DFT results

| compound | symmetry | theory | r2SCAN-calculated gap including spin-orbit effects [eV] |
|---|---|---|---|
| trigonal F9Hg2PbRb3 | P-3m1, No. 164 | r2SCAN + spin-orbit coupling | 1.55 |
| orthorhombic CsMoO6Ta | Imma, No. 74 | r2SCAN + spin-orbit coupling | 2.55 |
| cubic F6PbRb2Zn | Fm-3m, No. 225 | r2SCAN + spin-orbit coupling | 4.07 |
| tetragonal CsI4RbSr | I4mm, No. 107 | r2SCAN + spin-orbit coupling | 4.08 |